Computed values

F-43m GaAs(110) on I-43d Bi4Si3O12(110)
functional: r2SCAN+rVV10 with HSE06 band edges
valence offset (film less substrate): 2.45 eV
conduction offset (film less substrate): -1.08 eV

tetragonal Au$_5$PtZn$_8$ (I$\bar{4}$)
functional: DFT (r2SCAN)
width of hyperbolic range: 0.00 eV
mean interband ε2 from 800 to 2500 nm: 75

monoclinic AgCsScTe$_3$ (P2$_1$/m)
functional: r2SCAN+rVV10
volume: 34 Å³ per atom

tetragonal Ba$_2$CaPtSr (P4/mmm)
functional: DFT (r2SCAN)
mean Bader charge (Ba): 0.95 e
mean Bader charge (Sr): 1.06 e
mean Bader charge (Ca): -1.02 e
mean Bader charge (Pt): -1.94 e

orthorhombic Au$_2$Cr (Fmmm)
functional: PBEsol+DMFT
largest lasting moment of a d shell in the paramagnet: 4.381 μB
largest instantaneous moment of a d shell: 4.458 μB

rhombohedral Au$_2$PdZn$_2$ (R$\bar{3}$m)
functional: DFT (r2SCAN)
shear modulus: 32.6 GPa
Young's modulus: 90.7 GPa
Poisson ratio: 0.39
density: 13.6 g/cm³
hydrostatic bulk modulus: 138 GPa
universal anisotropy index: 5.3

orthorhombic MnNbP (Pnma)
functional: DFT (r2SCAN)
states at the Fermi level per eV per atom of its element (Nb 4d): 0.67
states at the Fermi level per eV per atom of its element (Mn 3d): 0.67
states at the Fermi level per eV per atom of its element (P 3p): 0.085

Sr3Si2P4 (C2/c), electrons
functional: r2SCAN + SOC
highest power factor over relaxation time (600 K): 25 ×10¹⁰ W/(m K² s)
highest power factor over relaxation time (900 K): 40 ×10¹⁰ W/(m K² s)

Zr3GeO8 (I-42m), -1% biaxial strain in the (110) plane
functional: DFT-PBEsol
static dielectric constant: 25

orthorhombic BiCrO$_4$ (Fddd)
functional: r2SCAN+U
volume: 14 Å³ per atom

RbNaLiBr3 (C2/m)
functional: hybrid DFT (HSE06)
computed least direct gap: 5.36 eV
computed band gap with spin-orbit coupling: 5.21 eV
computed least direct gap with spin-orbit coupling: 5.21 eV

monoclinic N$_2$OZr$_2$ (C2/m)
functional: r2SCAN shifted to the HSE06 gap
refractive index at 589 nm (at 40° from c): 2.45
refractive index at 589 nm (at 14° from a): 2.61
refractive index at 589 nm (along b): 3.08

MgInGaSe4 (I-4)
functional: r2SCAN+rVV10
electrons per atom (filled shells, Se 4p): 4.7
band centre from the valence band top (filled shells, Se 4p): -1.78 eV

SeZn
functional: PET-MAD (a learned potential that was trained on r2SCAN), at its own relaxed structure and not DFT's
formation energy: -0.9 eV per atom
measured: formation enthalpy -163 kJ/mol (stilleite)

Mg$_2$Ge$_{0.371}$Si$_{0.629}$ (Fm$\bar{3}$m), random solid solution
functional: hybrid DFT (HSE06)
computed band gap with spin-orbit coupling: 0.51 eV
computed gap bowing: 0.02 eV

delafossite YCuO2 (R-3m), interstitial H
functional: r2SCAN with HSE06 band edges
unpaired electrons (charge +1): 0.00
unpaired electrons (charge 0): 1
unpaired electrons (charge -1): 0.00

SrFeIrP2 (I-4m2)
functional: DFT (r2SCAN)
states at Fermi level with spin-orbit coupling: 0.74 per eV per atom

Na3Mg2IrO6 (C2/m)
functional: DFT (r2SCAN)
net magnetic moment: 0.0 μB per atom

C6H13O3P (P21/m)
functional: r2SCAN+rVV10
nearest neighbours (H–O): 1.01 Å
nearest neighbours (C–H): 1.09 Å
nearest neighbours (P–O): 1.52 Å

tetragonal As$_2$Sc$_3$Te (I4/mmm)
functional: DFT (r2SCAN)
resistivity at 300 K (a): 21 μΩ cm
resistivity at 300 K (c): 23 μΩ cm

IrO2 (Pa-3), (100) surface, ending in O over Ir
functional: DFT (r2SCAN)
surface energy: 2.1 J/m²

monoclinic CuMgMn$_3$O$_8$ (C2/m)
functional: hybrid DFT (HSE06)
sizes of the largest moments within atomic spheres (Mn): 2.72 μB
sizes of the largest moments within atomic spheres (Cu): 0.76 μB

Fe$_{0.56}$Co$_{0.19}$B$_{0.15}$W$_{0.1}$ glass
functional: DFT (r2SCAN)
remark: a learned potential made the glass
harmonic heat capacity (100 K): 0.190 J/(g K)
harmonic heat capacity (150 K): 0.263 J/(g K)
harmonic heat capacity (200 K): 0.306 J/(g K)
harmonic heat capacity (250 K): 0.332 J/(g K)
harmonic heat capacity (300 K): 0.349 J/(g K)
harmonic heat capacity (400 K): 0.369 J/(g K)

orthorhombic Ba2SiO4 (Pnma), holes
functional: HSE06 + SOC
Seebeck coefficient at 900 K (doping 1e+18 per cm³): 836 μV/K
Seebeck coefficient at 900 K (doping 1e+19 per cm³): 637 μV/K
Seebeck coefficient at 900 K (doping 1e+20 per cm³): 439 μV/K
Seebeck coefficient at 900 K (doping 1e+21 per cm³): 239 μV/K

triclinic Ag$_2$Co$_3$O$_{14}$P$_4$ (P$\bar{1}$)
functional: r2SCAN+U
energy above hull: 0.0 meV/atom
density: 4.67 g/cm³

P63/mmc Ti(10-10) on P42/mnm ZnSb2O6(101)
functional: r2SCAN+rVV10
shortest distance across: 1.84 Å
interface dipole: -1.54 eV

trigonal AgCoCrF$_6$ (P$\bar{3}$1c)
functional: r2SCAN+U
remark: without LO-TO splitting
highest zone-center phonon frequency: 576 cm⁻¹

trigonal IO$_6$PbRh (P312)
functional: r2SCAN shifted to the HSE06 gap + SOC
refractive index at 589 nm (across c): 2.50
refractive index at 589 nm (along c): 2.29

hexagonal AsFe$_3$Pt$_3$Sb$_2$ (P$\bar{6}$)
functional: DFT-PBEsol
net magnetic moment: 0.9 μB per atom

tetragonal MoNi$_2$Ti$_3$ (P4/mmm)
functional: hybrid DFT (HSE06)
density of states within about 0.2 eV of the Fermi level: 0.695 states/eV per atom

triclinic C$_9$H$_9$N$_3$O$_6$ (P$\bar{1}$)
functional: r2SCAN+rVV10 shifted to the HSE06 gap
refractive index at 589 nm (at 51° from a): 1.53
refractive index at 589 nm (at 41° from c): 1.87
refractive index at 589 nm (at 40° from b): 2.08

Co$_{0.68}$Y$_{0.19}$Al$_{0.07}$B$_{0.06}$ glass
functional: DFT (r2SCAN)
remark: a learned potential made the glass
density: 6.882 g/cm³
formation energy: -0.035 eV/atom